Q: What does vdW-DF-C09 give for SrMg2As2 (space group P-3m1) (on the lattice of SrCd2As2)?
A: The calculated minimum direct band gap is 1.504 eV.

Q: What does r²SCAN give for Pd5HgIn4 (space group P4/mmm)?
A: The hyperbolic bandwidth is 0.00 eV, the CIELAB chroma is 11, the lightness in CIE L*a*b* colour space is 72, the a* (+ red, − green) is 11, the b* color value (+ yellow, − blue) is 1 and the minimum plasma frequency over polarization directions is 6.53 eV.

Task: estimate the r2SCAN+rVV10 result for orthorhombic UTiO5(101) (space group Pbcm).
Answer: surface semi-local DFT ionization potential (IP) 6.88 eV and surface electron affinity (semilocal DFT) 5.29 eV

Task: estimate the r2SCAN+rVV10 result for monoclinic BaNb2O3N2 (space group C2/m).
Answer: magnetic moment per atom 0.00 μB/atom

Task: estimate the HSE06 result for orthorhombic KCN (space group Pmmn).
Answer: calculated E_g 6.89 eV

Task: estimate the rev-vdW-DF2 result for an atomically thin sheet of rhombohedral ZnCl2 (space group R-3m) (2 ML).
Answer: cleavage energy E_cl 0.22 J m⁻²

Task: estimate the Quantum ESPRESSO (PBE, equivalent core) result for the H2N–Si–O–Si(O)–OH surface dimer under −1% strain.
Answer: Si 2p XPS shift of the left-hand atom 1.58 eV and Si 2p XPS shift of the right-hand atom 2.38 eV

Task: estimate the r2SCAN+U result for trigonal Be2WMoO8 (space group P3221).
Answer: bulk elastic modulus 15 GPa

Task: estimate the LDA result for rhombohedral BeZnS2 (space group R3m) (+1.5% uniaxial deformation along [0001], cell otherwise fixed).
Answer: calculated E_g 2.62 eV

Q: What does r²SCAN give for Hf2Fe17 (space group R-3m)?
A: The largest atom-resolved magnetic moment is 2.86 Bohr magnetons, the μ_0M is 1.96 T, the Fermi-level spin polarization magnitude is 48 % and the energy of the lowest non-ferromagnetic order relative to the ferromagnetic state is 121 meV per magnetic atom.

Q: What does a calculation of effective masses (r2SCAN on HSE06's structure, without spin-orbit coupling) give for trigonal CdSbAsO6 (space group P312)?
A: The minimum eigenvalue of the hole effective-mass tensor is 2.65 m_e, the m_h* along the heaviest direction is 7.83 m_e, the energy separation between the highest and second-highest valence bands at the VBM k-point is 0.19 eV, the minimum interband spacing to the next-higher band over near-edge electron states is 3.66 eV and the minimum splitting between the top two valence bands near the VBM is 0.01 eV.

Q: What does PBEsol give for cubic TaGa3 (space group Pm-3m)?
A: The frequency of the lowest Γ-point optical mode (negative values denote imaginary frequencies) is 98.19 cm⁻¹.

Task: estimate the PBEsol result for Sr2ZnN2 (space group I4/mmm) (on the lattice of Ca2ZnN2).
Answer: calculated E_g 0.51 eV

Task: estimate the SevenNet-0 (machine-learned potential) result for tetragonal Lu2YAlO6 (space group I4/m).
Answer: frequency of the lowest Γ-point optical mode (negative values denote imaginary frequencies) -268.7 cm⁻¹

Q: What does HSEsol give for chalcopyrite LiInTe2?
A: The calculated minimum direct band gap is 2.31 eV, the calculated band gap in the presence of spin-orbit coupling is 2.02 eV, the density ρ is 4.87 g/cm^3 and the energy relative to competing phases is -35 meV/atom.
As measured, it has a band gap of 1.5 eV (tetragonal, direct) and a density of 4.87 g/cm³ (tetragonal).

Q: What does r²SCAN give for hexagonal La2NiGeP (space group P63/mmc)?
A: The ΔH_f is -1.16 eV atom⁻¹.